Simulation summary

With r²SCAN, we obtain for Ba2RhSbO6 (Fm-3m) a n(Sb 5p) per atom summed over filled states of 1.1, an antimony 5p band centre (filled states only, Fermi level at zero) of -5.99 eV, a n(O 2p) per atom summed over filled states of 5.2 and an oxygen 2p band centre (filled states only, Fermi level at zero) of -3.24 eV.
Calculations on Fr2NaLaCl6 (#225) with r2SCAN+rVV10 yield a n(La 5d) per atom summed over filled states of 1.6, a n(La 4f) per atom summed over filled states of 0.2, an occupied La 4f band center relative to the valence band maximum of -0.53 eV, a n(Cl 3p) per atom summed over filled states of 5.6 and an occupied Cl 3p band center relative to the valence band maximum of -0.80 eV.
Calculations on CsAc(SeO3)2 (C2/c) with r²SCAN yield a n(Cs 5p) per atom summed over filled states of 6.0, an occupied Cs 5p band center relative to the valence band maximum of -6.30 eV, a n(Ac 6d) per atom summed over filled states of 1.0, an occupied Ac 6d band center relative to the valence band maximum of -3.06 eV, a n(Ac 5f) per atom summed over filled states of 0.4 and an occupied Ac 5f band center relative to the valence band maximum of -2.55 eV.
With r2SCAN+rVV10, we obtain for Y7IrSe5 (Cmc21) a n(Y 4d) per atom summed over filled states of 2.1, an yttrium 4d band centre (filled states only, Fermi level at zero) of -3.12 eV, a n(Ir 5d) per atom summed over filled states of 8.0, an iridium 5d band centre (filled states only, Fermi level at zero) of -2.61 eV, a n(Se 4p) per atom summed over filled states of 4.6 and a selenium 4p band centre (filled states only, Fermi level at zero) of -5.03 eV.
With r²SCAN, we obtain for NiRu2PtAl4 (#166) a n(Ni 3d) per atom summed over filled states of 8.9, a nickel 3d band centre (filled states only, Fermi level at zero) of -2.77 eV, a n(Ru 4d) per atom summed over filled states of 7.8, a ruthenium 4d band centre (filled states only, Fermi level at zero) of -2.96 eV, a n(Pt 5d) per atom summed over filled states of 9.0 and a platinum 5d band centre (filled states only, Fermi level at zero) of -5.11 eV.
With r²SCAN, we obtain for VCu2 (P6/mmm) a n(V 3d) per atom summed over filled states of 4.1, a vanadium 3d band centre (filled states only, Fermi level at zero) of -1.68 eV, a n(Cu 3d) per atom summed over filled states of 9.7 and a copper 3d band centre (filled states only, Fermi level at zero) of -3.46 eV.
Calculations on TlBiSnCl6 (#102) with r2SCAN+rVV10 yield a n(Tl 6s) per atom summed over filled states of 2.0, an occupied Tl 6s band center relative to the valence band maximum of -3.52 eV, a n(Tl 6p) per atom summed over filled states of 0.7, a n(Bi 6s) per atom summed over filled states of 2.0, an occupied Bi 6s band center relative to the valence band maximum of -9.94 eV and a n(Bi 6p) per atom summed over filled states of 1.8.
Calculations on Ti2Ni12P7 (P-6) with r²SCAN yield a n(Ti 3d) per atom summed over filled states of 3.0, a titanium 3d band centre (filled states only, Fermi level at zero) of -2.21 eV, a n(Ni 3d) per atom summed over filled states of 8.8, a nickel 3d band centre (filled states only, Fermi level at zero) of -2.66 eV, a n(P 3p) per atom summed over filled states of 3.9 and a phosphorus 3p band centre (filled states only, Fermi level at zero) of -5.77 eV.
Calculations on Hf5Co2 (#15) with r²SCAN yield a n(Hf 5d) per atom summed over filled states of 3.1, a hafnium 5d band centre (filled states only, Fermi level at zero) of -2.03 eV, a n(Co 3d) per atom summed over filled states of 7.9 and a cobalt 3d band centre (filled states only, Fermi level at zero) of -2.16 eV.
With r2SCAN+rVV10, we obtain for In8Bi3 (#12) a n(In 5s) per atom summed over filled states of 1.4, an indium 5s band centre (filled states only, Fermi level at zero) of -4.51 eV, a n(In 5p) per atom summed over filled states of 1.6, a n(Bi 6s) per atom summed over filled states of 1.8, a bismuth 6s band centre (filled states only, Fermi level at zero) of -10.63 eV and a n(Bi 6p) per atom summed over filled states of 3.0.
Calculations on La3Pd20Ge6 (#225) with r²SCAN yield a n(La 5d) per atom summed over filled states of 1.9, a lanthanum 5d band centre (filled states only, Fermi level at zero) of -3.03 eV, a n(La 4f) per atom summed over filled states of 0.2, a lanthanum 4f band centre (filled states only, Fermi level at zero) of -2.64 eV, a n(Pd 4d) per atom summed over filled states of 9.3 and a palladium 4d band centre (filled states only, Fermi level at zero) of -3.08 eV.
Calculations on Cs2IrAgH6 (#164) with r²SCAN yield a n(H 1s) per atom summed over filled states of 1.3 and an occupied H 1s band center relative to the valence band maximum of -2.76 eV.
Calculations on Zr4PdZn (I422) with r²SCAN yield a n(Zr 4d) per atom summed over filled states of 3.1, a zirconium 4d band centre (filled states only, Fermi level at zero) of -1.31 eV, a n(Pd 4d) per atom summed over filled states of 9.2, a palladium 4d band centre (filled states only, Fermi level at zero) of -4.06 eV, a n(Zn 3d) per atom summed over filled states of 9.9 and a zinc 3d band centre (filled states only, Fermi level at zero) of -7.28 eV.
With r²SCAN, we obtain for Ga7S10 (R32) a n(Ga 4s) per atom summed over filled states of 1.0, an occupied Ga 4s band center relative to the valence band maximum of -7.37 eV, a n(Ga 4p) per atom summed over filled states of 1.7, a n(S 3p) per atom summed over filled states of 4.5 and an occupied S 3p band center relative to the valence band maximum of -2.69 eV.
Calculations on FeRh2Cu (#225) with r²SCAN yield a n(Fe 3d) per atom summed over filled states of 6.4, an iron 3d band centre (filled states only, Fermi level at zero) of -3.59 eV, a n(Rh 4d) per atom summed over filled states of 8.4, a rhodium 4d band centre (filled states only, Fermi level at zero) of -2.54 eV, a n(Cu 3d) per atom summed over filled states of 9.7 and a copper 3d band centre (filled states only, Fermi level at zero) of -2.43 eV.
Calculations on C14H10Au2CuN6 (#14) with r2SCAN+rVV10 yield a n(N 2p) per atom summed over filled states of 3.6, an occupied N 2p band center relative to the valence band maximum of -3.72 eV, a n(H 1s) per atom summed over filled states of 0.7 and an occupied H 1s band center relative to the valence band maximum of -6.02 eV.
Calculations on Y3AsO6 (Cmc21) with r²SCAN yield a n(Y 4d) per atom summed over filled states of 1.2, an occupied Y 4d band center relative to the valence band maximum of -3.27 eV, a n(As 4s) per atom summed over filled states of 1.3, an occupied As 4s band center relative to the valence band maximum of -7.36 eV, a n(As 4p) per atom summed over filled states of 1.7 and an occupied As 4p band center relative to the valence band maximum of -4.56 eV.
Calculations on AlCrNbO6 (#102) with r2SCAN+U yield a n(Al 3p) per atom summed over filled states of 0.6, an occupied Al 3p band center relative to the valence band maximum of -4.65 eV, a n(Cr 3d) per atom summed over filled states of 3.9, an occupied Cr 3d band center relative to the valence band maximum of -3.18 eV, a n(Nb 4d) per atom summed over filled states of 2.4 and an occupied Nb 4d band center relative to the valence band maximum of -4.47 eV.
Calculations on Cs2LiAlH6 (#164) with r²SCAN yield a n(Cs 5p) per atom summed over filled states of 6.0, an occupied Cs 5p band center relative to the valence band maximum of -7.88 eV, a n(Al 3p) per atom summed over filled states of 2.2, an occupied Al 3p band center relative to the valence band maximum of -2.51 eV, a n(H 1s) per atom summed over filled states of 1.4 and an occupied H 1s band center relative to the valence band maximum of -1.82 eV.
Calculations on Sr3Cu2TaO9 (P-3m1) with r²SCAN yield a n(Cu 3d) per atom summed over filled states of 8.9, a copper 3d band centre (filled states only, Fermi level at zero) of -3.47 eV, a n(Ta 5d) per atom summed over filled states of 2.5, a tantalum 5d band centre (filled states only, Fermi level at zero) of -3.96 eV, a n(O 2p) per atom summed over filled states of 5.1 and an oxygen 2p band centre (filled states only, Fermi level at zero) of -2.30 eV.
Calculations on BaCuCr2O8 (P-1) with r2SCAN+U yield a n(Ba 5p) per atom summed over filled states of 5.9, an occupied Ba 5p band center relative to the valence band maximum of -10.65 eV, a n(Cu 3d) per atom summed over filled states of 9.1, an occupied Cu 3d band center relative to the valence band maximum of -3.16 eV, a n(Cr 3d) per atom summed over filled states of 3.9 and an occupied Cr 3d band center relative to the valence band maximum of -3.94 eV.
Calculations on C9H15NO (#4) with r2SCAN+rVV10 yield a n(N 2p) per atom summed over filled states of 3.8 and an occupied N 2p band center relative to the valence band maximum of -4.77 eV.
With r²SCAN, we obtain for LaFe2GeSi (#107) a n(La 5d) per atom summed over filled states of 2.4, a lanthanum 5d band centre (filled states only, Fermi level at zero) of -2.63 eV, a n(La 4f) per atom summed over filled states of 0.2, a lanthanum 4f band centre (filled states only, Fermi level at zero) of -1.81 eV, a n(Fe 3d) per atom summed over filled states of 6.7 and an iron 3d band centre (filled states only, Fermi level at zero) of -2.63 eV.
Calculations on Sr2YS3 (Fddd) with r2SCAN+rVV10 yield a n(Y 4d) per atom summed over filled states of 2.0, a n(S 3p) per atom summed over filled states of 5.1 and a sulfur 3p band centre (filled states only, Fermi level at zero) of -4.75 eV.